Computed values

Task: estimate the HSE06 hybrid DFT result for HfSiTa (space group Ima2).
Answer: cell volume V (Z = 4) 206.1 Å³ and volume per atom 17.18 Å³

Q: What does SOGGA give for As2S3 (space group P21/m)?
A: The cell volume V (Z = 2) is 207.5 Å³.

Q: What does r²SCAN+rVV10 give for CdLiRbTe2 (space group I-4m2)?
A: The cell volume V is 317.3 Å³ and the number of formula units Z is 2.

Task: estimate the r2SCAN meta-GGA result for I6MgRbSb (space group P312).
Answer: cell volume V (9 atoms) 417.0 Å³ and volume per atom 46.34 Å³

Task: estimate the PBEsol+D3 result for RbMgBi (space group P4/nmm).
Answer: cell volume V 205.5 Å³, number of atoms in the cell 6 and volume per atom 34.24 Å³

Q: What does DFT (PBEsol) give for Al3N4Y (space group C2/m)?
A: The cell volume V (Z = 4) is 318.8 Å³.

Q: What does SevenNet-l3i5 (machine-learned potential) give for KLaO6Zr2 (space group Fm-3m)?
A: The cell volume V is 586.5 Å³ and the number of formula units Z is 4.

Task: estimate the PBE+D3 result for InGaAlN3 (space group Cm).
Answer: cell volume V 302.5 Å³, number of formula units Z 4 and volume per atom 12.60 Å³

Q: What does r2SCAN meta-GGA give for CdHfO6Sc2 (space group P-6m2)?
A: The cell volume V is 133.3 Å³ and the number of formula units Z is 1.

Q: What does MACE-MPA-0 (machine-learned potential) give for La3Pb4 (space group Immm)?
A: The cell volume V is 479.6 Å³ and the number of formula units Z is 2.

Task: estimate the r²SCAN+U result for CsNiO2 (space group P-1).
Answer: cell volume V (24 atoms) 523.2 Å³ and volume per atom 21.80 Å³

Task: estimate the r2SCAN meta-GGA result for Ga2Se2SrTe2 (space group Cccm).
Answer: cell volume V (28 atoms) 861.2 Å³ and volume per atom 30.76 Å³

Task: estimate the EAM (force field) result for AgMo3 (space group Pm-3m).
Answer: cell volume V 70.12 Å³ and number of atoms in the cell 4

Q: What does DFT (PBEsol) give for CaPtWO6 (space group P312)?
A: The cell volume V is 116.0 Å³ and the number of atoms in the cell is 9.

Task: estimate the r²SCAN+U result for O20V5W3 (space group P1).
Answer: cell volume V 355.0 Å³ and number of atoms in the cell 28

Q: What does HSE06 hybrid DFT give for YCrRh6 (space group P4/mmm)?
A: The cell volume V is 115.5 Å³ and the number of formula units Z is 1.